HSE06 run on intermetallic RuIn3 (space group P42/mnm, tetragonal), biaxially strained by -1.5% in the (110) plane finished: ε_zz (z normal to the (110) plane) = 1.025 %
r²SCAN run on Sr4Hf3O10 (space group I4/mmm), -1% biaxial strain in the (110) plane finished: ε_zz (z normal to the (110) plane) = 0.718 %
HSE06 run on ordered Mg0.5Zn0.5Te (space group I-42d, tetragonal), biaxially strained by -0.5% in the (110) plane finished: ε_zz (z normal to the (110) plane) = 0.419 %
r²SCAN run on TaVSi2As2 (space group P4mm, tetragonal), biaxially strained by +2.4% in the (110) plane finished: ε_zz (z normal to the (110) plane) = -0.810 %
r²SCAN run on ordered Ga0.5Al0.5P (space group P-4m2, tetragonal), biaxially strained by -2.4% in the (110) plane finished: ε_zz (z normal to the (110) plane) = 2.167 %
r²SCAN run on CsPbBr3 (space group I4/mcm), +1.6% biaxial strain in the (110) plane finished: ε_zz (z normal to the (110) plane) = -0.901 %